Simulation summary

Crystal & Symmetry & Method & Remark & Calculated energy gap [eV] \\
\hline
ordered Ba₀.₅Sr₀.₅S & R3̄m & GW (G0W0 from r2SCAN) & - & 4.0 \\
PrScTe₄Tl₂ & P2/m & HSE06 & 4f levels left out & 0.6 \\